With r2SCAN, we obtain for epsilon-Cu3Sn (space group Pmmn) a wavelength of the reflectance dip of 670 nm and a minimum reflectance of the dip of 46 %.